Computed values

Calculations on magnesium heptaboride (space group Imma, no. 74) with r²SCAN shifted to the HSE06 gap yield a long-wavelength index of refraction of 2.91, a high-frequency relative permittivity of 8.50, a refractive index at a wavelength of 589 nm of 3.12, a long-wavelength Δn of 0.094, a birefringence at 589 nm of 0.144 and a direct absorption onset at α = 1 μm⁻¹ of 2.76 eV.

Calculations on CuPO3 (space group R-3) with r²SCAN shifted to the HSE06 gap yield a long-wavelength index of refraction of 1.65, a high-frequency relative permittivity of 2.72, a refractive index at a wavelength of 589 nm of 1.68, a long-wavelength Δn of 0.041, a birefringence at 589 nm of 0.044 and a V-number of 27.

Experiment gives KLiSi2O5 (phase not stated) a refractive index of 1.536 (at 589 nm, least principal value). With r²SCAN shifted to the HSE06 gap, we obtain for KLiSi$_2$O$_5$ (space group P2$_1$, no. 4) a long-wavelength index of refraction of 1.54, a high-frequency relative permittivity of 2.37, a refractive index at a wavelength of 589 nm of 1.55, a long-wavelength Δn of 0.014, a birefringence at 589 nm of 0.014 and a V-number of 78.

With r²SCAN shifted to the HSE06 gap, we obtain for Cs$_3$AmSb$_2$O$_6$ (space group P-3m1, no. 164) a long-wavelength index of refraction of 1.84, a high-frequency relative permittivity of 3.39, a refractive index at a wavelength of 589 nm of 1.89, a long-wavelength Δn of 0.077, a birefringence at 589 nm of 0.097 and a V-number of 19.

Calculations on RbGdFeO3 (space group P21/m) with r²SCAN+U shifted to the HSE06 gap yield a long-wavelength index of refraction of 1.90, a high-frequency relative permittivity of 3.62, a refractive index at a wavelength of 589 nm of 1.97, a long-wavelength Δn of 0.178, a birefringence at 589 nm of 0.232 and a direct absorption onset at α = 1 μm⁻¹ of 2.66 eV.

Calculations on C$_8$H$_8$Br$_2$CoN$_2$S$_2$ (space group C2/c, no. 15) with r²SCAN+rVV10 shifted to the HSE06 gap yield a long-wavelength index of refraction of 1.94, a high-frequency relative permittivity of 3.78, a refractive index at a wavelength of 589 nm of 2.04, a long-wavelength Δn of 0.424, a birefringence at 589 nm of 0.536 and a V-number of 10.

Calculations on Ca6Ge2NF (space group Fm-3m) with r²SCAN shifted to the HSE06 gap yield a long-wavelength index of refraction of 3.56, a high-frequency relative permittivity of 12.7, a refractive index at a wavelength of 589 nm of 3.50, a direct absorption onset at α = 1 μm⁻¹ of 0.70 eV, a calculated absorption edge offset above E$_g$ of 0.00 eV and a direct absorption onset at α = 10 μm⁻¹ of 1.28 eV.

Calculations on C$_3$S$_8$ (space group P-1, no. 2) with r²SCAN+rVV10 shifted to the HSE06 gap yield a long-wavelength index of refraction of 2.35, a high-frequency relative permittivity of 5.50, a refractive index at a wavelength of 589 nm of 2.54, a long-wavelength Δn of 0.615, a birefringence at 589 nm of 0.815 and a direct absorption onset at α = 1 μm⁻¹ of 2.61 eV.

With r²SCAN+U shifted to the HSE06 gap, we obtain for Ca2VO4 (space group P21/c) a long-wavelength index of refraction of 1.92, a high-frequency relative permittivity of 3.67, a refractive index at a wavelength of 589 nm of 1.96, a long-wavelength Δn of 0.097, a birefringence at 589 nm of 0.108 and a V-number of 23.

With r²SCAN shifted to the HSE06 gap, we obtain for Sr4HgF10 (space group I4/m) a long-wavelength index of refraction of 1.52, a high-frequency relative permittivity of 2.30, a refractive index at a wavelength of 589 nm of 1.53, a long-wavelength Δn of 0.000, a birefringence at 589 nm of 0.000 and a V-number of 71.

With r²SCAN+rVV10 shifted to the HSE06 gap, we obtain for Fr$_2$Na$_3$Br$_5$ (space group C2/m, no. 12) a long-wavelength index of refraction of 1.68, a high-frequency relative permittivity of 2.83, a refractive index at a wavelength of 589 nm of 1.71, a long-wavelength Δn of 0.006, a birefringence at 589 nm of 0.007 and a V-number of 36.

Calculations on Cs8ZrMo6O24 (space group C2/m) with r²SCAN shifted to the HSE06 gap yield a long-wavelength index of refraction of 1.82, a high-frequency relative permittivity of 3.32, a refractive index at a wavelength of 589 nm of 1.86, a long-wavelength Δn of 0.025, a birefringence at 589 nm of 0.026 and a V-number of 34.